Computed values

Within r²SCAN with spin–orbit coupling, Pb3O4 in Pbam is found to have an intrinsic thermopower at 600 K with a scattering rate proportional to the density of states of 427 μV/K and an intrinsic thermopower at 900 K with a scattering rate proportional to the density of states of 277 μV/K.